Simulation summary

La<sub>6</sub>MgSn<sub>2</sub>S<sub>14</sub> (space group #143) / r2SCAN shifted to the HSE06 gap / E<sub>onset</sub> (direct absorption, α = 1/μm) 3.34 eV / calculated absorption onset relative to the band gap 0.30 eV / E<sub>onset</sub> (direct absorption, α = 10/μm) 3.60 eV / direct absorption coefficient at 589 nm 0.00 per μm / photovoltaic efficiency limit of a 0.5 μm film from direct optical transitions 1.9 %
BaVOF<sub>4</sub> (space group #29) / r2SCAN+U shifted to the HSE06 gap / E<sub>onset</sub> (direct absorption, α = 1/μm) 3.10 eV / calculated absorption onset relative to the band gap 0.01 eV / E<sub>onset</sub> (direct absorption, α = 10/μm) 3.14 eV / direct absorption coefficient at 589 nm 0.00 per μm / photovoltaic efficiency limit of a 0.5 μm film from direct optical transitions 2.6 %
C<sub>12</sub>H<sub>7</sub>N<sub>2</sub>O<sub>7</sub>Pr (space group #9) / r2SCAN+rVV10 shifted to the HSE06 gap (remark: 4f levels left out) / E<sub>onset</sub> (direct absorption, α = 1/μm) 3.04 eV / calculated absorption onset relative to the band gap 0.00 eV / E<sub>onset</sub> (direct absorption, α = 10/μm) 3.06 eV / direct absorption coefficient at 589 nm 0.00 per μm / photovoltaic efficiency limit of a 0.5 μm film from direct optical transitions 4.1 %
IrTlPbH<sub>6</sub> (space group #156) / r2SCAN shifted to the HSE06 gap / E<sub>onset</sub> (direct absorption, α = 1/μm) 2.88 eV / calculated absorption onset relative to the band gap 0.04 eV / E<sub>onset</sub> (direct absorption, α = 10/μm) 2.98 eV / direct absorption coefficient at 589 nm 0.00 per μm / photovoltaic efficiency limit of a 0.5 μm film from direct optical transitions 5.9 %